V(AsO₄)F (space group C2/c) by r²SCAN+U+rVV10 => V/N 12.7 Å³/atom
Cu2HgSiS4 (space group I-42m) by DFT-r2SCAN => V/N 19.2 Å³/atom
MgTiMo(PO₄)₃ (space group R3c) by r²SCAN+U+rVV10 => V/N 12.4 Å³/atom
Cs₂NaGdBr₆ (space group Fm3̄m) by DFT-r2SCAN => V/N 37.0 Å³/atom
Ru₂CoNiAl₄ (space group Immm) by DFT-PBEsol => V/N 12.4 Å³/atom
Pd₂InTi (space group P4/mmm) by DFT-HSE06 => V/N 16.7 Å³/atom
AgBSe2 (space group Cc), at 8 GPa by DFT-PBEsol => V/N 16.6 Å³/atom
NaTiSbO₅ (space group C2/c) by DFT-r2SCAN => V/N 13.1 Å³/atom
Ag₄Au₅Zn (space group P2/m), +1% uniaxial strain along [100] by PET-MAD-S 1.6 (machine-learned potential) => V/N 17.3 Å³/atom
Hf2MnIr2NiAl2 (space group P-4m2) by DFT-HSE06 => V/N 14.8 Å³/atom
La₃HgO (space group Imma) by r²SCAN+rVV10 => V/N 25.5 Å³/atom
Ga₄Al₃P₂As₅ (space group Imm2), at 4 GPa by PET-MAD-S 1.6 (machine-learned potential) => V/N 21.0 Å³/atom
Ag2TeSe2S (space group Cmc21) by r²SCAN+rVV10 => V/N 27.3 Å³/atom
TbZn₃As₃ (space group P6₃/mmc) by DFT-r2SCAN => V/N 21.4 Å³/atom
SrCo₂Sn₂ (space group I4/mmm) by DFT (LDA) => V/N 19.9 Å³/atom
GaBrI2 (space group P-1), at 8 GPa by HSE06+D3 => V/N 27.8 Å³/atom